compound	space group	functional	result
K5PaSe5	C2/m	r2SCAN+rVV10	principal component of the electric field gradient at the protactinium site 35.9 ×10²¹ V/m²; asymmetry parameter of the electric field gradient at Pa 0.19
CNZr2	R-3m	r2SCAN	principal component of the electric field gradient at the nitrogen site -0.40 ×10²¹ V/m²; asymmetry parameter of the electric field gradient at N 0.00; absolute value of the nuclear quadrupole coupling constant of nitrogen 0.198 MHz; highest pure quadrupole resonance frequency of nitrogen 0.148 MHz